Calculated properties

r2SCAN with spin-orbit coupling gives K₂PdH₄ [I4/mmm] a r²SCAN spin-splitting energy ΔE at the CBM of 0.000 meV, a r2SCAN spin splitting at the valence band maximum of 0.000 meV, a r²SCAN linear spin-splitting constant α_CBM of 0.00 eV Å, a VBM k-linear spin-splitting strength (r2SCAN+SOC) of 0.00 eV Å and a r2SCAN VBM valley splitting of 0.000 meV.
r2SCAN with spin-orbit coupling gives Rb3HfBiS2 [Imm2] a r²SCAN spin-splitting energy ΔE at the CBM of 223 meV, a uniaxial share of the spin texture around the valence band maximum, calculated with r2SCAN of 100 %, a r2SCAN spin splitting at the valence band maximum of 4 meV, a r2SCAN Rashba coefficient αR at the valence band maximum of 0.16 eV Å and a r2SCAN VBM valley splitting of 0.000 meV.